Calculated properties

formula; symmetry; case; method; result
CaTe; F-43m; temperature: 300; Boltzmann equation in the hybrid HSE06; "mean phonon thermal conductivity at 300 K from Boltzmann transport with the HSE06 hybrid functional 4.40 W/m·K; lattice thermal conductivity along the least conductive direction at 300 K (BTE, HSE06) 4.40 W/m·K; lattice thermal conductivity anisotropy ratio κ_max/κ_min at 300 K (BTE, HSE06) 1.00; average fractional linewidth Γ/ω at T = 300 K from the HSE06 phonon BTE 1.46 %"
KCuO2; Cmcm; temperature: 300; Boltzmann equation in the hybrid HSE06; "mean phonon thermal conductivity at 300 K from Boltzmann transport with the HSE06 hybrid functional 6.53 W/m·K; lowest principal lattice thermal conductivity κ_lat at T = 300 K with the HSE06 hybrid functional 1.80 W/m·K; lattice thermal conductivity anisotropy κ_max/κ_min at 300 K (HSE06) 8.3; mean phonon Γ/ω (HSE06, 300 K) 2.7 %; off-diagonal fraction κOD/κL at 300 K from phonon Boltzmann transport at the HSE06 level 4.77 %"